First-principles data

## tetragonal Li5Pt2H9 (I4/mcm, No. 140)
DFT-r2SCAN results
vibrational Helmholtz energy A_vib at 50 K: 130 meV atom⁻¹
vibrational Helmholtz energy A_vib at 100 K: 128 meV atom⁻¹
vibrational Helmholtz energy A_vib at 200 K: 121 meV atom⁻¹
vibrational Helmholtz energy A_vib at 298 K: 107 meV atom⁻¹
vibrational Helmholtz energy A_vib at 600 K: 40 meV atom⁻¹
vibrational Helmholtz energy A_vib at 1000 K: -96 meV atom⁻¹

## orthorhombic K4SnSe4 (Pnma, No. 62)
r2SCAN+rVV10 results
K/μ: 1.90
speed of sound (longitudinal): 3.02 km s⁻¹
vt: 1.68 km s⁻¹
Debye sound velocity vD: 1.87 km s⁻¹
Debye temperature: 172 K
κ_min: 0.34 W/(m·K)